1. BeHg3Te2S2 in Cmm2: HISS+SOC volume of the conventional unit cell 420.9 Å³, number of formula units Z 2
2. NaInSnF6 (sodium indium tin fluoride) in P312: HISS cell volume V (Z = 1) 169.6 Å³, volume per atom 18.85 Å³